Computed values

r2SCAN+rVV10 gives HgH2F3 (No. 11) a unit cell volume (Z = 2) of 140.9 Å³ and a volume per atom of 11.74 Å³.
r2SCAN+rVV10 gives (NH4)2B4O7·H2O (No. 43) a unit cell volume (192 atoms) of 1469 Å³ and a volume per atom of 7.650 Å³.
DFT-PBEsol predicts that CdSc3N (Pm-3m) has a unit cell volume of 86.19 Å³ and a number of formula units Z of 1.
HSEsol gives VGeAs (No. 107) a unit cell volume of 83.71 Å³ and a number of formula units Z of 2.